r2SCAN+U predicts that the (110) surface plane of kagome-staircase Ni3O8V2 (top layer O, then a half-occupied layer of O and NiVO) has a magnetic moment within the atomic spheres of the uppermost Ni atoms of 1.61 Bohr magnetons.